r2SCAN meta-GGA predicts that AgYSrTe3 (Cmcm) (keeping the BaYAgTe3 lattice) has an average distance from each atom to its closest neighbor of 2.969 Å and a Sr-site bond length averaged over the 10 nearest neighbours of 3.690 Å.

r2SCAN meta-GGA predicts that In2Li3 (R-3m) (+1% (0001) biaxial strain, out-of-plane dimension fixed) has an average distance from each atom to its closest neighbor of 2.851 Å and a first-shell Li bond distance (max.) of 3.323 Å.

r2SCAN meta-GGA predicts that ordered Ga0.5In0.5As0.5Sb0.5 (P3m1) (+1.5% (11-20) biaxial strain, out-of-plane dimension fixed) has an average distance from each atom to its closest neighbor of 2.626 Å, a smallest first-neighbour distance of arsenic of 2.484 Å and a first-shell As bond distance (max.) of 2.681 Å.

r2SCAN meta-GGA predicts that a (10-10)-oriented ZnCd5Se6 surface (P31m) (19.1 Å thick layer) has an average distance from each atom to its closest neighbor of 2.559 Å, a film thickness t from the outermost nuclear positions of 17.69 Å and a minimum interatomic distance of 2.428 Å.

r2SCAN meta-GGA gives a (11-20)-oriented Al2NiPtTi2 surface (P-6m2) (8.7 Å thick layer) an average distance from each atom to its closest neighbor of 2.526 Å, a film thickness t from the outermost nuclear positions of 6.997 Å and a minimum interatomic distance of 2.406 Å.

r2SCAN meta-GGA gives a (100)-oriented Lu2MgGe2 surface (P4/mbm) (7.1 Å thick layer) an average distance from each atom to its closest neighbor of 2.725 Å, a film thickness t from the outermost nuclear positions of 5.810 Å and a minimum interatomic distance of 2.572 Å.

r²SCAN+D3(BJ) gives GaInTe3 (Cmc2_1) (uniaxial [100] strain of +4.5%, laterally clamped) an average distance from each atom to its closest neighbor of 2.696 Å, a smallest first-neighbour distance of tellurium of 2.592 Å and a first-shell Te bond distance (max.) of 3.089 Å.

HSE06 hybrid DFT predicts that Ca3SiO (Imma) (+2% (001) biaxial strain, out-of-plane dimension fixed) has an average distance from each atom to its closest neighbor of 2.534 Å, a smallest first-neighbour distance of calcium of 2.384 Å and a first-shell Ca bond distance (max.) of 2.410 Å.

HSE06 hybrid DFT gives ordered Mg0.5Hg0.5GeP2 (I-4) (uniaxial [001] strain of +2.4%, laterally clamped) an average distance from each atom to its closest neighbor of 2.401 Å, a smallest first-neighbour distance of phosphorus of 2.348 Å and a first-shell P bond distance (max.) of 2.577 Å.

HSE06 hybrid DFT predicts that a (010)-oriented Zn2MgS2Se surface (Imm2) (11.8 Å thick layer) has an average distance from each atom to its closest neighbor of 2.363 Å, a film thickness t from the outermost nuclear positions of 10.41 Å and a minimum interatomic distance of 2.282 Å.

r2SCAN meta-GGA gives Ga3PAsSb (P3m1) (uniaxial [0001] strain of +2%, laterally clamped) an average distance from each atom to its closest neighbor of 2.463 Å, a smallest first-neighbour distance of gallium of 2.379 Å and a first-shell Ga bond distance (max.) of 2.693 Å.

r2SCAN meta-GGA gives a (11-20)-oriented PtIrMg4Si2 surface (P-6m2) (10.5 Å thick layer) an average distance from each atom to its closest neighbor of 2.568 Å, a film thickness t from the outermost nuclear positions of 8.903 Å and a minimum interatomic distance of 2.291 Å.

r2SCAN meta-GGA gives Ag12CuAu (Cmmm) (+1% uniaxial strain along [100], other dimensions held) an average distance from each atom to its closest neighbor of 2.865 Å, a smallest first-neighbour distance of gold of 2.826 Å and a first-shell Au bond distance (max.) of 2.895 Å.

r2SCAN meta-GGA gives BiSbTe (Pnma) (keeping the BiAsTe lattice) an average distance from each atom to its closest neighbor of 2.944 Å and a Sb-site bond length averaged over the 3 nearest neighbours of 2.893 Å.

r2SCAN meta-GGA predicts that a (110)-oriented NbK2Cl2Br4 surface (C2/m) (11.7 Å thick layer) has an average distance from each atom to its closest neighbor of 2.669 Å, a film thickness t from the outermost nuclear positions of 9.236 Å and a minimum interatomic distance of 2.390 Å.

HSE06 hybrid DFT gives RhNaSe2 (R3m) (keeping the AgRhSe2 lattice) an average distance from each atom to its closest neighbor of 2.521 Å and a Na-site bond length averaged over the 5 nearest neighbours of 2.817 Å.

r2SCAN meta-GGA predicts that a (101)-oriented CuTa surface (P4/nmm) (10.4 Å thick layer) has an average distance from each atom to its closest neighbor of 2.594 Å, a film thickness t from the outermost nuclear positions of 9.420 Å and a minimum interatomic distance of 2.449 Å.

r2SCAN meta-GGA predicts that silver aluminum oxide (Pna2_1) (+1.2% [001]/[010] shear strain) has an average distance from each atom to its closest neighbor of 1.904 Å, a smallest first-neighbour distance of silver of 2.339 Å and a first-shell Ag bond distance (max.) of 2.501 Å.

DFT (PBEsol) predicts that a thin (11-20)-oriented layer of Ga2Pd4LaCa (roughly 9 Å in thickness, outermost Ca sites occupied by Mg) has an average distance from each atom to its closest neighbor of 2.638 Å, a thickness between the outermost atoms of 6.707 Å and a substituent–host NN distance in the slab of 2.810 Å.

DFT (PBEsol) gives Sn2GePb5 (Pm) (+4.5% biaxial strain in the (001) plane, other dimensions held) an average distance from each atom to its closest neighbor of 2.880 Å, a smallest first-neighbour distance of tin of 2.868 Å and a first-shell Sn bond distance (max.) of 3.064 Å.

r2SCAN meta-GGA gives Nb2Ta2CN3 (Cm) (uniaxial [100] strain of -3%, laterally clamped) an average distance from each atom to its closest neighbor of 2.161 Å, a smallest first-neighbour distance of tantalum of 2.150 Å and a first-shell Ta bond distance (max.) of 2.219 Å.

r2SCAN meta-GGA predicts that a (110)-oriented PdLa3 surface (Cmcm) (7.3 Å thick layer) has an average distance from each atom to its closest neighbor of 2.933 Å, a film thickness t from the outermost nuclear positions of 6.396 Å and a minimum interatomic distance of 2.882 Å.

r2SCAN meta-GGA gives a (110)-oriented Mg3CaSr2 surface (P4/mmm) (5.7 Å thick layer) an average distance from each atom to its closest neighbor of 3.371 Å, a film thickness t from the outermost nuclear positions of 4.078 Å and a minimum interatomic distance of 3.260 Å.

r2SCAN meta-GGA gives a (110)-oriented InIr4Sc5 surface (P4/mmm) (4.4 Å thick layer) an average distance from each atom to its closest neighbor of 2.674 Å, a film thickness t from the outermost nuclear positions of 2.424 Å and a minimum interatomic distance of 2.607 Å.

HSE06 hybrid DFT predicts that a (100)-oriented ordered ZnS0.2Te0.8 surface (Imm2) (8.4 Å thick layer) has an average distance from each atom to its closest neighbor of 2.493 Å, a film thickness t from the outermost nuclear positions of 6.945 Å and a minimum interatomic distance of 2.282 Å.

HSE06 hybrid DFT gives MgPb4S3Se2 (I4mm) (+4.5% [100]/[001] shear strain) (remark: doubtful: the cells may differ in a second way, such as a distortion that only some of them made, so their differences needn't come from the stated change) an average distance from each atom to its closest neighbor of 2.735 Å, a smallest first-neighbour distance of lead of 2.791 Å and a first-shell Pb bond distance (max.) of 3.398 Å.

r2SCAN meta-GGA gives a (110)-oriented ordered RuGe0.25Si0.75 surface (P4/mmm) (4.1 Å thick layer) an average distance from each atom to its closest neighbor of 2.451 Å, a film thickness t from the outermost nuclear positions of 2.272 Å and a minimum interatomic distance of 2.429 Å.

r2SCAN meta-GGA predicts that NiAs-type titanium monoarsenide (+4.5% [11-20]/[1-100] shear strain) has an average distance from each atom to its closest neighbor of 2.589 Å, a smallest first-neighbour distance of titanium of 2.589 Å and a first-shell Ti bond distance (max.) of 2.616 Å.

r2SCAN meta-GGA predicts that RhNbSi (F-43m) (keeping the NbRhGe lattice) has an average distance from each atom to its closest neighbor of 2.572 Å and a Si-site bond length averaged over the 4 nearest neighbours of 2.572 Å.

DFT (PBEsol) gives SnIn2Cu4 (R-3m) (keeping the Au4In2Sn lattice) an average distance from each atom to its closest neighbor of 2.754 Å and a Cu-site bond length averaged over the 6 nearest neighbours of 2.776 Å.

r2SCAN meta-GGA gives cupric hexafluorosilicate (P-31c) (keeping the CuGeF6 lattice) an average distance from each atom to its closest neighbor of 1.746 Å and a Si-site bond length averaged over the 6 nearest neighbours of 1.703 Å.

r2SCAN meta-GGA predicts that Pd2Nb (Cmcm) (keeping the NbNi2 lattice) has an average distance from each atom to its closest neighbor of 2.553 Å and a Pd-site bond length averaged over the 12 nearest neighbours of 2.636 Å.